DFT results

When lead bismuth niobium oxide (Pb$_2$BiNbO$_6$) in C2/m, monoclinic is calculated with hybrid DFT (HSE06), the unit-cell volume (20 atoms) is 299.1 Å³. We ran r²SCAN+rVV10 on the Ba-Ag-Zn-Bi compound BaAgZnBi$_2$ in I$\bar{4}$m2, tetragonal and found that its unit-cell volume is 289.1 Å³, its number of atoms in the cell is 10 and its volume per atom is 28.91 Å³. When NdMg in Pm-3m is calculated with DFT (r2SCAN), the unit-cell volume is 59.08 Å³ and the number of formula units Z is 1. We ran DFT (r2SCAN) on Mg$_2$GeSiN$_4$ in I$\bar{4}$, tetragonal and found that its unit-cell volume is 178.0 Å³, its number of formula units Z is 2 and its volume per atom is 11.12 Å³. We ran hybrid DFT (HSE06) on Ca2YTaO6 in P21/c and found that its unit-cell volume (Z = 2) is 261.2 Å³. When CaSbF$_5$ in Cmcm, orthorhombic is calculated with r²SCAN+rVV10, the unit-cell volume is 378.6 Å³ and the number of atoms in the cell is 28. We ran SevenNet-l3i5 (machine-learned potential) on Cd2AlO4 in I4/mmm and found that its unit-cell volume (Z = 2) is 163.1 Å³ and its volume per atom is 11.65 Å³. When scandium vanadium carbide (Sc$_3$V$_6$C$_8$) in P$\bar{3}$1m, trigonal is calculated with DFT (r2SCAN), the unit-cell volume is 181.1 Å³ and the number of formula units Z is 1. When GaAsO4 in P21/c is calculated with DFT (r2SCAN), the unit-cell volume (12 atoms) is 114.3 Å³. When CaCrO$_4$ (calcium chromate) in I4$_1$/amd, tetragonal is calculated with DFT (PBE), the unit-cell volume (24 atoms) is 339.1 Å³. When rubidium potassium indium chloride (Rb$_2$KInCl$_6$) in P2$_1$/c, monoclinic is calculated with r²SCAN+rVV10, the unit-cell volume is 608.6 Å³, the number of formula units Z is 2 and the volume per atom is 30.43 Å³. When hexagonal GaTe in P63/mmc is calculated with rev-vdW-DF2, the unit-cell volume (Z = 4) is 246.4 Å³ and the volume per atom is 30.80 Å³. We ran DFT (PBE) on hcp lithium metal and found that its unit-cell volume is 40.56 Å³, its number of atoms in the cell is 2 and its volume per atom is 20.28 Å³. When lithium vanadium oxide (Li$_2$V$_5$O$_{12}$) in P1, triclinic is calculated with r²SCAN+U, the unit-cell volume (19 atoms) is 263.1 Å³ and the volume per atom is 13.85 Å³. When indium chromium sulfide (InCrS$_3$) in R3c, rhombohedral is calculated with r²SCAN+rVV10, the unit-cell volume (hexagonal axes, Z = 6) is 576.0 Å³ and the volume per atom is 19.20 Å³. When NiAs-type nickel bismuthide is calculated with DFT (PBE), the unit-cell volume is 79.35 Å³, the number of formula units Z is 2 and the volume per atom is 19.84 Å³. We ran DFT (PBEsol) on TiGeO4 in P63mc (remark: doubtful) and found that its unit-cell volume is 271.6 Å³ and its number of atoms in the cell is 12. We ran HSEsol on Sc2HfGa in P4/mmm and found that its unit-cell volume is 82.28 Å³ and its number of atoms in the cell is 4. We ran r²SCAN+U on barium cobalt plutonium oxide (BaCoPuO$_5$) in C2/c, monoclinic and found that its unit-cell volume is 516.8 Å³ and its number of formula units Z is 4. When double perovskite Cs$_2$NaInF$_6$ is calculated with DFT (r2SCAN), the unit-cell volume is 701.6 Å³ and the number of atoms in the cell is 40. When HoIr2 in Fd-3m is calculated with rev-vdW-DF2, the unit-cell volume is 424.6 Å³, the number of formula units Z is 8 and the volume per atom is 17.69 Å³. When SnSe$_2$ (tin(IV) selenide) in Pa$\bar{3}$, cubic is calculated with r²SCAN+rVV10, the unit-cell volume (12 atoms) is 348.5 Å³. We ran DFT (r2SCAN) on α-MnS in Fm-3m and found that its unit-cell volume (8 atoms) is 142.4 Å³. We ran DFT (r2SCAN) on the Ag-In compound Ag$_4$In$_3$ in I4mm, tetragonal and found that its unit-cell volume (14 atoms) is 285.1 Å³ and its volume per atom is 20.37 Å³.